DFT results

Calculations on Nb6SnPb [Pm-3, no. 200] with PBEsol yield a cell volume per atom of 18.4 Å³/atom.
With r²SCAN, we obtain for LiTa2CS2 [P-3m1, no. 164] a cell volume per atom of 14.3 Å³/atom.
With r²SCAN, we obtain for GaP3O9 (gallium metaphosphate) [Cc, no. 9] a total magnetic moment per atom of 0.00 μB per atom.
Calculations on FeS [Pnma] with r²SCAN yield a DOS near EF (about ±0.2 eV) of 0.633 states/eV per atom.
Calculations on Mn3RhC [P-4m2, no. 115] with PBE yield a ρ of 8.05 g/cm^3, a decomposition energy (negative if stable) of 99 meV per atom, a cohesive energy of the solid of 5.10 eV/atom and a Fermi-level density of states of 0.70 per eV per atom.
Calculations on chalcopyrite NaPN2 ((001) biaxial strain, ε = +4.5%) with GW (G0W0@PBE) yield a theoretical smallest direct gap of 6.348 eV.
Calculations on ScCu2InO4 [P-3m1, no. 164] with PBEsol yield an electron band mass of 0.48 m_0.
With r²SCAN+rVV10, we obtain for Ba2Gd2Sn3Te8 [P2, no. 3] a largest atomic magnetic moment of 7.05 μ_B, a magnetization of 0.00 T and a lowest energy among non-FM spin configurations, referenced to FM of -5 meV per magnetic atom.